{"compound": "V6MoMn intermetallic", "space_group": "R-3m, no. 166", "method": "r²SCAN", "unit cell volume (hexagonal axes, 24 atoms) [Å³]": 322.6}
{"compound": "Ga2MgSiP4", "space_group": "I-42m, no. 121", "method": "r²SCAN", "unit cell volume [Å³]": 329.4, "number of atoms in the cell": 16}
{"compound": "Ir2Si", "space_group": "Pnma", "method": "GGA-PBEsol", "unit cell volume (12 atoms) [Å³]": 160.3}
{"compound": "MnCdSeTe", "space_group": "Cm, no. 8", "method": "PET-OMat-S (machine-learned potential)", "unit cell volume [Å³]": 248.1, "number of formula units Z": 2}
{"compound": "GeCrF6", "space_group": "R-3", "method": "GGA-PBEsol", "unit cell volume (hexagonal axes, Z = 3) [Å³]": 323.7}
{"compound": "Cr5Re2 intermetallic", "space_group": "I4/mmm, no. 139", "method": "PET-OMat-S (machine-learned potential)", "unit cell volume [Å³]": 176.1, "number of atoms in the cell": 14}
{"compound": "Zn2Mg2SSe3", "space_group": "Cm, no. 8", "method": "r²SCAN", "unit cell volume [Å³]": 377.4, "number of formula units Z": 2}
{"compound": "WMoN2", "space_group": "Pnnm", "method": "GGA-PBE", "remark": "doubtful: the cells may differ in a second way, such as a distortion that only some of them made, so their differences needn't come from the stated change", "unit cell volume [Å³]": 81.08, "number of formula units Z": 2}